bcc tungsten(100)/tellurium(10-10) interface by r2SCAN+rVV10 -> shortest distance across 2.63 Å, interface dipole -0.14 eV
chromium dioxide (100)/titanium dioxide (100) [P42/mnm] interface by r2SCAN+rVV10 -> shortest distance across 1.92 Å, interface dipole -0.76 eV